{"formula": "Li2CoGeO4", "sg": "Pc", "xc": "r²SCAN+U", "net moment [μB per atom]": 0.00}